Simulation summary

Task: estimate the HSE06 result for NaI in Fm-3m.
Answer: computed band gap 4.78 eV
When NaI (Fm-3m) is measured, the band gap is 5.9 eV (rock salt, mostly low-temperature values).

Q: What does r²SCAN give for Pt2CuAl in P3m1 (with the lattice vectors of Ag2CuAl)?
A: The computed band gap is 0.00 eV.

Q: What does PBEsol+D3 give for wurtzite GaN (-2.25% (0001) biaxial strain)?
A: The computed band gap is 1.84 eV.
Experimentally, unstrained GaN (2H, P63mc) has a band gap of 3.39 eV (300 K).

Task: estimate the HSE06 result for Al2BAs3 in P3m1 (with the lattice vectors of Al2BP3).
Answer: computed band gap 1.18 eV

Q: What does r²SCAN give for MgAl2C2 in P63/mmc?
A: The computed band gap is 0.56 eV.

Task: estimate the PBEsol0 result for AlBN2 in P-4m2.
Answer: computed band gap 4.99 eV

Q: What does LDA give for galena (PbS) in Fm-3m?
A: The computed band gap is 0.21 eV.
When it is measured, the band gap is 0.41 eV (direct).

Q: What does r²SCAN+rVV10 give for Tl2Ta3S6 in R32?
A: The computed band gap is 0.00 eV.